With PBE, we obtain for LuGaAl2O6 (space group Cm) a volume of the conventional unit cell of 232.0 Å³ and a number of atoms in the cell of 20. With PBEsol, we obtain for W4ReMo3Sn4 (space group Amm2) a cell volume V of 438.4 Å³ and a number of formula units Z of 2. With r²SCAN, we obtain for LaMg2 (space group P63/mmc) a conventional cell volume (12 atoms) of 339.5 Å³. With r²SCAN, we obtain for CrCo5 (space group Cm) (remark: doubtful) a unit cell volume (Z = 2) of 130.6 Å³. Calculations on TiO (space group P-62m) with mBEEF yield a cell volume of 61.85 Å³, a number of formula units Z of 3 and a volume per atom of 10.31 Å³. With r²SCAN, we obtain for LiMgIr2 (space group Imm2) a volume of the conventional unit cell (Z = 2) of 112.2 Å³. Calculations on PrPt (space group Pnma) with vdW-DF-cx yield a unit-cell volume (8 atoms) of 191.0 Å³. With r²SCAN, we obtain for LuScO3 (space group P6_3cm) a unit-cell volume of 387.3 Å³, a number of formula units Z of 6 and a volume per atom of 12.91 Å³. With MACE-MPA-0 (machine-learned potential), we obtain for Ti4AlCN2 (space group P-6m2) a volume of the conventional unit cell of 93.57 Å³ and a number of atoms in the cell of 8. With MACE-MPA-0 (machine-learned potential), we obtain for HgMg3S3Se (space group R3m) a cell volume (hexagonal axes, 24 atoms) of 603.3 Å³ and a volume per atom of 25.14 Å³. Calculations on BaZn13 (space group Fm-3c) with r²SCAN yield a unit cell volume of 1812 Å³ and a number of formula units Z of 8. With PBE, we obtain for CdZn (space group P-6m2) a cell volume (2 atoms) of 38.58 Å³. With r²SCAN+rVV10, we obtain for Ba2Rh3AgBi4 (space group P-4m2) a cell volume of 255.2 Å³ and a number of atoms in the cell of 10. With MS1, we obtain for NbAsO5 (space group P4/nmm) a unit cell volume of 187.2 Å³ and a number of formula units Z of 2. Calculations on Mg2Zn3Te5 (space group Imm2) with PET-MAD-S 1.6 (machine-learned potential) yield a volume of the conventional unit cell of 609.8 Å³ and a number of formula units Z of 2. With r²SCAN+rVV10, we obtain for MgPdBr6 (space group Pnn2) a volume of the unit cell of 429.3 Å³ and a number of formula units Z of 2.